Crystal & Symmetry & Functional & Volume of the unit cell (Z = 1) [Å³] \\
\hline
Ni3Os5 intermetallic & P-6m2 & r2SCAN & 103.0 \\